Calculated properties

CuSbS3 [R-3]
functional: r2SCAN+rVV10 with independent particles and HSE06's gap, where absorption reaches 1 per μm
remark: by direct transitions alone, 0.12 eV above the indirect gap
photon energy at which the absorption coefficient reaches 1 μm⁻¹: 0.99 eV